First-principles data

compound	symmetry	system	theory	theoretical lowest direct band-gap energy E_dir [eV]	observed
tin dioxide (SnO₂)	P3₁21	(0001) slab, 12.8 Å film	HSE06@PBE	2.986	bulk SnO2 (P42/mnm): band gap = 3.6 eV (bulk)
silicon (Si)	-	(110) slab, 7.7 Å film, hydrogen-capped	DFT-PBEsol	1.101	bulk Si (Fd-3m): smallest direct gap = 3.4 eV (298 K, at Γ)
antifluorite lithium sulfide	Fm3̄m	at 5 GPa	WC	4.717	-
zinc-blende ZnSe	F-43m	at 1.5 GPa	AM05	1.404	ZnSe (zincblende, F-43m) at ambient pressure: band gap = 2.7 eV (298 K)
rock-salt SrS	Fm-3m	-	PBE0@PBE	4.696	smallest direct gap = 4.83 eV (NaCl structure, 2 K, at X)
zinc-blende silicon carbide	-	+4.5% uniaxial strain along [111]	DFT (LDA)	4.162	unstrained SiC (3C, F-43m): smallest direct gap = 6.0 eV (298 K)